Calculated properties

Rb₂B₂S₇ in C2/c
functional: r²SCAN+rVV10
energy above hull (E_hull): 0.0 meV per atom
E_coh: 4.04 eV atom⁻¹
mass per unit volume: 2.64 g/cc

Cr₃CP in Cmcm
functional: r²SCAN
elastic stiffness constant C44: 117 GPa
elastic stiffness constant C55: 129 GPa
elastic stiffness constant C66: 132 GPa

Pt₃Fe₂Mn in P2/m
functional: PET-OMat-S (machine-learned potential)
remark: not the ground state; without LO-TO splitting
top zone-centre optical mode: 237 cm⁻¹

MgBeHg2S4 in I-42m
functional: r²SCAN
remark: without LO-TO splitting
top zone-centre optical mode: 478 cm⁻¹

AuAg₃Zr₄ in P4mm
functional: r²SCAN
DOS at EF with SOC: 0.54 per eV per atom

CrPb2 in I4/mmm
functional: HSE06
remark: not the ground state; doubtful: it relaxed to a cell whose proportions differ from the given one's by over 8%
volume: 25.8 Å³ per atom

Mg3Pd2Au2 in C2/m
functional: r²SCAN
absorptive part of the interband relative permittivity at 3 eV: 8.8
absorptive part of the interband relative permittivity at 5 eV: 4.5

RbAlTe2 in C2/c
functional: r²SCAN
εs: 8.9

ordered Mg₀.₅Hg₀.₅S in Pmc2₁
functional: MACE-MPA-0 (machine-learned potential)
Hill shear modulus: 15.96 GPa
E_VRH: 43.34 GPa
polycrystalline Poisson's ratio ν (Hill average): 0.358
longitudinal acoustic velocity (polycrystalline average): 3.884 km/s
transverse wave speed cT in a polycrystalline solid: 1.827 km/s
Debye temperature from elastic constants: 209.1 K

CuHfZr in I4mm
functional: r²SCAN
volume: 18.9 Å³ per atom

Zn₃Zr in Pm-3m
functional: RPA@r²SCAN
formation enthalpy: -0.27 eV atom⁻¹

W₃Nb₁₃ in Amm2
functional: r²SCAN
Fermi-level density of states: 1.18 per eV per atom

MgScTiCSn in Pmmm
functional: r²SCAN+rVV10
N(E) within ~0.2 eV of EF: 0.545 states/eV per atom

KNCO in R3m, Ge_N, sublattice concentration 1/16
functional: BEEF-vdW
total spin magnetic moment of the cell: 1 μ_B
largest local magnetic moment (spin contribution): 0.254 μ_B

cubic Cu₃N, Ti_Cu, sublattice concentration 1/24
functional: LDA
remark: doubtful
total spin magnetic moment of the cell: 0.200 μ_B
largest local magnetic moment (spin contribution): 0.126 μ_B

AgYO₂ in P6₃/mmc, valence-band holes
functional: r²SCAN+SOC
largest ratio of power factor to scattering time at 300 K: 42 ×10¹⁰ W/(m K² s)
largest ratio of power factor to scattering time at 600 K: 62 ×10¹⁰ W/(m K² s)
largest ratio of power factor to scattering time at 900 K: 73 ×10¹⁰ W/(m K² s)

Al₃Zn₄MgCa₂ in P-4m2
functional: r²SCAN
main component Vzz of the EFG tensor at Ca: 1.08 ×10²¹ V/m²
calcium electric field gradient (EFG) asymmetry parameter: 0.56
magnitude of the Ca quadrupole coupling constant: 1.07 MHz
Ca NQR frequency ν_NQR (highest line): 0.221 MHz
main component Vzz of the EFG tensor at Mg: -0.02 ×10²¹ V/m²

BaAlBO₃F₂ in P6₃/m, valence-band holes
functional: HSE06+SOC
remark: The holes are so heavy that they may hop rather than move in bands, which the calculation assumes
largest ratio of power factor to scattering time at 300 K: 22 ×10¹⁰ W/(m K² s)
largest ratio of power factor to scattering time at 600 K: 25 ×10¹⁰ W/(m K² s)
largest ratio of power factor to scattering time at 900 K: 24 ×10¹⁰ W/(m K² s)

chalcopyrite Ga₀.₅Al₀.₅N
functional: r²SCAN
formation enthalpy: -1.13 eV atom⁻¹

Ag3PuBr7 in Cm
functional: r²SCAN+rVV10
energy above hull (E_hull): 61 meV per atom
E_coh: 3.04 eV atom⁻¹
mass per unit volume: 5.47 g/cc
E_form (SOC): -0.903 eV atom⁻¹

C₂H₂CdIN₃S in Pbcn
functional: r²SCAN+rVV10 shifted to the HSE06 gap
refractive index na at 589 nm: 1.97
RI at 589 nm (along b): 2.13
n (E ∥ c, λ = 589 nm): 1.97

AuSr₂ in Pnnm
functional: r²SCAN+SOC
volume: 41.4 Å³ per atom

ZnLa₃ in P4/mmm
functional: r²SCAN
fractional change in magnetic moment per fractional change in volume: 1.39
B: 33.4 GPa

fingerite (V₆Cu₁₁O₂₆), at 300 kelvin
functional: r²SCAN
50% quantile of the κL-weighted phonon frequency distribution: 44 cm⁻¹
90% quantile of the κL-weighted phonon frequency distribution: 177 cm⁻¹